Calculated properties

Task: estimate the rev-vdW-DF2 result for iron phosphorus trisulfide (C2/m, #12) (remark: not the ground state).
Answer: total magnetic moment 0.00 μB per formula unit

Q: What does r2SCAN+rVV10 give for Li$_3$ScO$_3$ (P1, #1)?
A: The net magnetic moment is 0.00 μB per formula unit.

Task: estimate the DFT-r2SCAN result for TaFe$_4$Au (F-43m, #216).
Answer: magnetic moment per formula unit 9.02 μB

Q: What does vdW-DF-cx give for Tl$_4$(OH)Cl$_3$ (R3m, #160)?
A: The magnetic moment per formula unit is 0.00 μB.

Task: estimate the DFT-HSE06 result for FeCoSn4 (I422) (remark: other calculations of this phase find no net moment).
Answer: net magnetic moment 4.12 μB per formula unit

Task: estimate the WC result for L12 PtCo$_3$.
Answer: M$_{tot}$ per f.u. 5.52 μB

Task: estimate the DFT-r2SCAN result for BaBeSi$_3$O$_8$ (P3, #143).
Answer: total spin moment 0.00 μB/formula unit

Task: estimate the DFT-r2SCAN result for Li2Cu2HfS4 (R-3m).
Answer: total spin moment per formula unit 0.00 μB

Q: What does r2SCAN+rVV10 give for CsGa$_2$SbTe$_2$ (P-4m2, #115)?
A: The total spin moment per formula unit is 0.00 μB.

Task: estimate the DFT-r2SCAN result for LiFe2 (Fd-3m).
Answer: magnetic moment per formula unit 5.31 μB

Task: estimate the PBEsol+SOC result for CrPt (P4/mmm, #123) (remark: not the ground state; doubtful).
Answer: total magnetic moment per formula unit 0.86 μB

Q: What does DFT (LDA) give for 1T-chromium ditelluride (P-3m1, #164)?
A: The magnetic moment per formula unit is 2.33 μB.

Task: estimate the r2SCAN+U result for Na$_2$Fe$_4$CrV$_5$O$_{16}$ (C222$_1$, #20).
Answer: total magnetic moment 7.0 μB/formula unit

Q: What does r2SCAN+U give for CrHfSbO$_6$ (P-31c, #163)?
A: The net magnetic moment is 0.00 μB/formula unit.

Q: What does DFT-r2SCAN give for Heusler MgNi2In (Fm-3m)?
A: The net moment per formula unit is 0.00 μB.

Q: What does DFT-PBEsol give for Mg2GaBi2 (P-3m1)?
A: The total spin moment is 0.00 μB/formula unit.

Task: estimate the DFT-r2SCAN result for MnAl$_{10}$ (Fd-3m, #227).
Answer: magnetic moment 1.96 μB/formula unit

Task: estimate the vdW-DF2 result for Mn$_3$PdNi$_4$ (I4/mmm, #139) (remark: another spin order may be lower).
Answer: net magnetic moment 5.16 μB/formula unit

Task: estimate the OFR2 result for NaMoCl$_6$ (R-3, #148) (remark: another spin order may be lower).
Answer: total magnetic moment per formula unit 1.00 μB

Task: estimate the DFT-r2SCAN result for FeTe$_3$I$_2$ (Cmcm, #63) (remark: the magnetic order is undecided).
Answer: magnetic moment 0.00 μB per formula unit

Task: estimate the DFT-r2SCAN result for HfTaTi$_2$O$_8$ (Pmmm, #47) (remark: another spin order may be lower).
Answer: total magnetic moment per formula unit 0.88 μB

Q: What does DFT-r2SCAN give for HgMnSeTe (P3m1, #156) (remark: another spin order may be lower)?
A: The total magnetic moment per formula unit is 4.99 μB.

Q: What does PBE+U give for Ba$_2$TiCrO$_6$ (P3m1, #156) (remark: another spin order may be lower)?
A: The net magnetic moment is 2.0 μB per formula unit.

Q: What does DFT-r2SCAN give for Rb$_2$KMgF$_6$ (I4/m, #87)?
A: The net magnetic moment is 1.0 μB/formula unit.